First-principles data

YScRuPt [#216] was studied in r2SCAN, where its imaginary dielectric function ε2 (interband only) at 0.5 eV equals 122, its imaginary dielectric function ε2 (interband only) at 0.75 eV equals 67, its imaginary dielectric function ε2 (interband only) at 1 eV equals 35, its imaginary dielectric function ε2 (interband only) at 1.25 eV equals 21, its imaginary dielectric function ε2 (interband only) at 1.5 eV equals 17 and its imaginary dielectric function ε2 (interband only) at 2 eV equals 9.2.
Within HSE06, Ba2SrI6 [#189] ([11-20] axis strained uniaxially by -1.6%) is found to have a theoretical energy band gap of 3.83 eV.
Rb2KCdF5 [#71] was studied in r2SCAN shifted to the HSE06 gap, where its direct absorption edge (α = 1 μm⁻¹) equals 7.00 eV, its theoretical E_onset − Eg equals 0.98 eV, its direct absorption edge (α = 10 μm⁻¹) equals 7.66 eV, its α_direct at λ = 589 nm equals 0.00 per μm and its ideal solar cell efficiency for a 0.5 μm thick absorber with direct absorption only equals 0.0 %.
C4H7N3Se2 [#14] was studied in HSE06+D3 (remark: doubtful: the cells may differ in a second way, such as a distortion that only some of them made, so their differences needn't come from the stated change), where its theoretical energy band gap equals 1.90 eV.
ZrTi2Pd4As4 [#6] was studied in r2SCAN, where its N(EF) equals 0.15 per eV per atom.
Within r2SCAN, Pt5SiAs [#123] is found to have a plasma frequency of 3.63 eV, a r.m.s. Fermi speed of 3.71 ×10⁵ m/s, a product of resistivity and mean free path of 15.3 ×10⁻¹⁶ Ω m², a minimum plasma energy ħω_p of 3.17 eV, a Drude plasma energy (maximum over directions) of 3.84 eV and a resistivity–mean free path product along the best axis of 14.5 ×10⁻¹⁶ Ω m².
Within r2SCAN, Zr8O2N [P-3m1] is found to have a minimum Zr–O interatomic distance of 2.08 Å and a minimum Zr–N interatomic distance of 2.24 Å.
Within r2SCAN, strontium zirconate (SrZrO3) [#127] is found to have an electron Fröhlich parameter αe of 2.78, an e⁻ polaron binding energy of 179 meV, a Fröhlich electron-phonon coupling parameter for holes of 4.52 and a hole polaron binding energy of 299 meV.
Within HSE06, RbNaGeO3 [#33] is found to have a theoretical energy band gap of 5.02 eV.
AgMg2GaS4 [#121] was studied in r2SCAN (remark: signs depend on the cell's orientation), where its r63 Pockels coefficient equals 1.28 pm/V and its r41 Pockels coefficient equals 0.90 pm/V.
Within r2SCAN, yttrium orthoaluminate (YAlO3) [#63] (remark: has imaginary modes) is found to have an upper limit of the phonon spectrum of 953 cm^-1.
the C14 HfAl2 (21-30) surface [#194] was studied in r2SCAN, where its workfunction equals 4.06 eV.